First-principles data

Sc3Mg2Hf2 (Cmmm) by r²SCAN => energy above hull (E_hull) 68 meV/atom, cohesive energy 3.99 eV per atom, N(E_F) 0.64 per eV per atom, γ_band 10.50 mJ/(mol K²), ρ_calc 5.46 g/cm3, ΔH_f (incl. SOC) 0.043 eV per atom
Al5Rh6Mg (Immm, no. 71) by r²SCAN => energy above hull (E_hull) 0.0 meV/atom, cohesive energy 5.47 eV per atom, N(E_F) 0.13 per eV per atom, γ_band 3.8 mJ/(mol K²), ρ_calc 8.04 g/cm3
InPd8Ge2 (Immm, no. 71) by r²SCAN => energy above hull (E_hull) 33 meV/atom, cohesive energy 4.37 eV per atom, N(E_F) 0.31 per eV per atom, γ_band 7.9 mJ/(mol K²), ρ_calc 10.77 g/cm3
SnIn2La3 (P-3m1, no. 164) by r²SCAN => energy above hull (E_hull) 74 meV/atom, cohesive energy 4.01 eV per atom, N(E_F) 0.45 per eV per atom, γ_band 6.36 mJ/(mol K²), ρ_calc 6.83 g/cm3, ΔH_f (incl. SOC) -0.701 eV per atom
Ag3CuSr2 (Fmmm, no. 69) by r²SCAN => energy above hull (E_hull) 39 meV/atom, cohesive energy 2.88 eV per atom, N(E_F) 0.36 per eV per atom, γ_band 5.04 mJ/(mol K²), ρ_calc 6.09 g/cm3
Y3Ni7Pd2 (R-3m) by r²SCAN => energy above hull (E_hull) 57 meV/atom, cohesive energy 4.86 eV per atom, N(E_F) 0.83 per eV per atom, γ_band 23.4 mJ/(mol K²), ρ_calc 8.23 g/cm3
Cu4Pd5Mn (P4/mmm, no. 123) by r²SCAN => energy above hull (E_hull) 9 meV/atom, cohesive energy 4.15 eV per atom, N(E_F) 0.33 per eV per atom, γ_band 7.8 mJ/(mol K²), ρ_calc 10.32 g/cm3
Be12V (I4/mmm, no. 139) by r²SCAN => energy above hull (E_hull) 0.0 meV/atom, cohesive energy 3.98 eV per atom, N(E_F) 0.14 per eV per atom, γ_band 4.3 mJ/(mol K²), ρ_calc 2.45 g/cm3; vs expt.: Sommerfeld coefficient = 1.38 mJ/(mol K²), density = 2.35 g/cm³
Mn6Fe2Co (P21/m) by r²SCAN => energy above hull (E_hull) 132 meV/atom, cohesive energy 3.66 eV per atom, N(E_F) 0.50 per eV per atom, γ_band 10.62 mJ/(mol K²), ρ_calc 7.09 g/cm3
FeNp (Fd-3m, no. 227) by r²SCAN => energy above hull (E_hull) 29 meV/atom, cohesive energy 4.48 eV per atom, N(E_F) 0.77 per eV per atom, γ_band 3.64 mJ/(mol K²), ρ_calc 15.51 g/cm3, ΔH_f (incl. SOC) 0.027 eV per atom
Pt2CeSi2 (P4/nmm, no. 129) by r²SCAN => energy above hull (E_hull) 0.0 meV/atom, cohesive energy 6.11 eV per atom, N(E_F) 0.59 per eV per atom, γ_band 6.95 mJ/(mol K²), ρ_calc 10.92 g/cm3, ΔH_f (incl. SOC) -1.168 eV per atom; vs expt.: Sommerfeld coefficient = 130 mJ/(mol K²)
BaCuPuSe4 (P21/m) by r2SCAN+rVV10 => energy above hull (E_hull) 24 meV/atom, cohesive energy 4.45 eV per atom, N(E_F) 0.35 per eV per atom, γ_band 5.74 mJ/(mol K²), ρ_calc 7.15 g/cm3, ΔH_f (incl. SOC) -1.466 eV per atom
Sn2MoNb5 (P-4m2, no. 115) by r²SCAN => energy above hull (E_hull) 0.0 meV/atom, cohesive energy 5.75 eV per atom, N(E_F) 1.09 per eV per atom, γ_band 20.48 mJ/(mol K²), ρ_calc 9.08 g/cm3, ΔH_f (incl. SOC) -0.212 eV per atom
V3O4F2 (P-1, no. 2) by r2SCAN+U => energy above hull (E_hull) 12 meV/atom, N(E_F) 0.03 per eV per atom, γ_band 0.63 mJ/(mol K²), ρ_calc 4.45 g/cm3
ZnAg2 (I4/mmm, no. 139) by r²SCAN => energy above hull (E_hull) 13 meV/atom, cohesive energy 2.43 eV per atom, N(E_F) 0.28 per eV per atom, γ_band 1.95 mJ/(mol K²), ρ_calc 9.64 g/cm3
IrBi4 (I41/a) by r2SCAN+rVV10 => energy above hull (E_hull) 124 meV/atom, cohesive energy 3.47 eV per atom, N(E_F) 0.37 per eV per atom, γ_band 4.40 mJ/(mol K²), ρ_calc 12.15 g/cm3, ΔH_f (incl. SOC) 0.142 eV per atom
InSi23 (Pm-3n, no. 223) by r²SCAN => energy above hull (E_hull) 118 meV/atom, cohesive energy 4.46 eV per atom, N(E_F) 0.19 per eV per atom, γ_band 10.8 mJ/(mol K²), ρ_calc 2.37 g/cm3
BiZn5 (P6/mmm, no. 191) by r²SCAN => energy above hull (E_hull) 155 meV/atom, cohesive energy 1.45 eV per atom, N(E_F) 0.32 per eV per atom, γ_band 4.50 mJ/(mol K²), ρ_calc 8.35 g/cm3, ΔH_f (incl. SOC) 0.166 eV per atom
MgTaN2 (P4/mmm) by r²SCAN => energy above hull (E_hull) 95 meV/atom, cohesive energy 6.08 eV per atom, N(E_F) 0.17 per eV per atom, γ_band 1.60 mJ/(mol K²), ρ_calc 9.55 g/cm3, ΔH_f (incl. SOC) -1.264 eV per atom
antiperovskite CuNi3N by r²SCAN => energy above hull (E_hull) 0.0 meV/atom, cohesive energy 4.55 eV per atom, N(E_F) 0.65 per eV per atom, γ_band 7.60 mJ/(mol K²), ρ_calc 8.30 g/cm3
KHgIn3 (I4mm) by r²SCAN => energy above hull (E_hull) 15 meV/atom, cohesive energy 1.93 eV per atom, N(E_F) 0.43 per eV per atom, γ_band 5.05 mJ/(mol K²), ρ_calc 6.64 g/cm3, ΔH_f (incl. SOC) -0.252 eV per atom
Mo4NbTa3 (P4/mmm, no. 123) by r²SCAN => energy above hull (E_hull) 3 meV/atom, cohesive energy 6.78 eV per atom, N(E_F) 0.57 per eV per atom, γ_band 10.72 mJ/(mol K²), ρ_calc 12.72 g/cm3, ΔH_f (incl. SOC) -0.184 eV per atom
Ga12Ir6Ca (R-3m, no. 166) by r²SCAN => energy above hull (E_hull) 85 meV/atom, cohesive energy 4.62 eV per atom, N(E_F) 0.30 per eV per atom, γ_band 13.3 mJ/(mol K²), ρ_calc 10.49 g/cm3, ΔH_f (incl. SOC) -0.460 eV per atom
Heusler TmAu2In (Fm-3m) by r²SCAN (remark: 4f levels left out) => energy above hull (E_hull) 0.0 meV/atom, N(E_F) 0.39 per eV per atom, γ_band 3.64 mJ/(mol K²), ρ_calc 13.83 g/cm3, ΔH_f (incl. SOC) -0.782 eV per atom
Rh6La2GeB (Pmmn, no. 59) by r²SCAN => energy above hull (E_hull) 82 meV/atom, cohesive energy 5.73 eV per atom, N(E_F) 0.54 per eV per atom, γ_band 12.7 mJ/(mol K²), ρ_calc 9.46 g/cm3
In2PtLa (Cmcm, no. 63) by r²SCAN => energy above hull (E_hull) 33 meV/atom, cohesive energy 4.47 eV per atom, N(E_F) 0.55 per eV per atom, γ_band 5.16 mJ/(mol K²), ρ_calc 9.38 g/cm3, ΔH_f (incl. SOC) -0.860 eV per atom
Ga16Ir7Ti6 (Fm-3m, no. 225) by r²SCAN => energy above hull (E_hull) 74 meV/atom, cohesive energy 4.81 eV per atom, N(E_F) 0.41 per eV per atom, γ_band 27.8 mJ/(mol K²), ρ_calc 10.24 g/cm3, ΔH_f (incl. SOC) -0.546 eV per atom
Cu3Ca2SrBaTlO9 (Pm, no. 6) by r²SCAN => energy above hull (E_hull) 15 meV/atom, cohesive energy 4.68 eV per atom, N(E_F) 0.16 per eV per atom, γ_band 6.6 mJ/(mol K²), ρ_calc 6.25 g/cm3, ΔH_f (incl. SOC) -1.889 eV per atom
Hf2Te3Se (P-3m1, no. 164) by r2SCAN+rVV10 => energy above hull (E_hull) 11 meV/atom, cohesive energy 5.04 eV per atom, N(E_F) 0.07 per eV per atom, γ_band 1.02 mJ/(mol K²), ρ_calc 7.64 g/cm3, ΔH_f (incl. SOC) -1.109 eV per atom
AsTeSe4 (C2/m, no. 12) by r2SCAN+rVV10 => energy above hull (E_hull) 70 meV/atom, cohesive energy 2.72 eV per atom, N(E_F) 0.45 per eV per atom, γ_band 6.36 mJ/(mol K²), ρ_calc 5.73 g/cm3, ΔH_f (incl. SOC) 0.011 eV per atom
Sn2Ga2Y (Cmcm, no. 63) by r²SCAN => energy above hull (E_hull) 159 meV/atom, cohesive energy 3.57 eV per atom, N(E_F) 0.39 per eV per atom, γ_band 4.60 mJ/(mol K²), ρ_calc 6.87 g/cm3, ΔH_f (incl. SOC) -0.304 eV per atom
MnCaB4 (Cmmm, no. 65) by r²SCAN => energy above hull (E_hull) 12 meV/atom, cohesive energy 5.45 eV per atom, N(E_F) 0.12 per eV per atom, γ_band 1.74 mJ/(mol K²), ρ_calc 3.96 g/cm3